DFT results

| Crystal | Symmetry | System | Functional | Remark | Result |
|---|---|---|---|---|---|
| Cd3BeAu4 | #139 | - | r2SCAN+rVV10 | - | crystal density 12.82 g/cm^3; energy above the convex hull of competing phases 161 meV atom⁻¹; E_coh per atom 2.92 eV per atom; DOS at the Fermi level 0.29 per eV per atom |
| FeLa3O7 | #63 | (101) facet, terminated by half a plane of O over O and O, from the bulk band edges | HSE06 | - | CBM depth below vacuum 5.57 eV |
| Ti3ScN4 | #65 | - | r2SCAN | - | DOS at the Fermi level 0.38 per eV per atom |
| TaAu3Se4 | #215 | - | r2SCAN+rVV10 | - | ∂Eg/∂p 64.8 meV/GPa; calculated volume deformation potential of the band gap aV -2.26 eV; calculated direct band gap deformation potential ∂Eg,dir/∂ln V 1.43 eV; bulk modulus B 34.9 GPa |
| Rh3PrC | #221 | - | r2SCAN | - | TCR at room temperature 0.38 % per K; resistivity ρ at T = 77 K 4.0 uOhm cm; lowest 8 nm nanowire resistivity among the three axes at room temperature 120 uOhm cm; current-weighted MFP at room temperature 28 nm; τ_Drude (300 K) 27 fs; κe (Wiedemann–Franz, 300 K) 30 W m⁻¹ K⁻¹ |
| PdCa3Si3 | #12 | - | r2SCAN | - | Pd 4d orbital occupancy per atom 9.4; Pd 4d-band center vs. EF (occupied states) -3.36 eV; Si 3p orbital occupancy per atom 3.6; Si 3p-band center vs. EF (occupied states) -2.40 eV |
| VCa5O6 | #12 | +1% uniaxial strain along [010] | PBEsol | not the ground state | lowest Γ-point phonon frequency excluding acoustic modes (imaginary reported as negative) 185.0 cm-1 |
| sinoite (disilicon dinitride oxide) | - | V_O-H_i | HSE06 | the atom fills the vacancy | pairing energy (Fermi level in the middle of the gap, energy cost of separating the pair) 0.82 eV; pairing energy (neutral pair from neutral constituents, energy cost of separating the pair) 1.36 eV |